DFT results

| crystal | symmetry | case | method | remark | result |
|---|---|---|---|---|---|
| Fm-3m NaCl(100) deposited on Pnnm OsP2(010) | - | - | r2SCAN+rVV10 with HSE06 band edges | - | valence offset (film less substrate) -2.56 eV; conduction offset (film less substrate) 2.75 eV |
| Ruddlesden-Popper SrLa2Al2O7 | - | antisite Sr on the La sublattice (SrLa) | r2SCAN with HSE06 band edges | further charges may be stable | zero phonon line (electron capture at charge 0) 3.64 eV; relaxation energy (electron capture at charge 0) 0.86 eV; mean phonon energy (electron capture at charge 0) 64 meV; lower bound on the Huang Rhys factor (electron capture at charge 0) 13.4; classical barrier to nonradiative capture (electron capture at charge 0) 2.25 eV; emission peak if radiative (electron capture at charge 0) 2.78 eV |
| C9H5N | P-1 | - | r2SCAN+rVV10 | - | mean Bader basin volume (C) 12.2 Å³; mean Bader basin volume (H) 6.1 Å³; mean Bader basin volume (N) 15.7 Å³ |
| baddeleyite-type niobium oxynitride | P21/c | - | r2SCAN | - | highest polar longitudinal frequency 805 cm-1 |
| Mg2Zn5O7 | Imm2 | - | r2SCAN | - | calculated widest gap near the Fermi level 1.618 eV; calculated gap between filled and empty levels 1.618 eV |
| huebnerite manganese tungstate | - | - | r2SCAN+U | - | energy of the cheapest swap of two unlike atoms 3.27 eV |
| FePO4 | Cmcm | - | r2SCAN+U | - | electrons per atom (filled shells, Fe 3d) 5.6; band centre from the valence band top (filled shells, Fe 3d) -6.03 eV; electrons per atom (filled shells, P 3p) 1.0; band centre from the valence band top (filled shells, P 3p) -5.30 eV; electrons per atom (filled shells, O 2p) 5.1; band centre from the valence band top (filled shells, O 2p) -3.11 eV |
| HfHSeBr | R3m | - | HSE06 | - | calculated least direct gap 3.01 eV; calculated band gap with spin-orbit coupling 2.49 eV; calculated least direct gap with spin-orbit coupling 2.85 eV |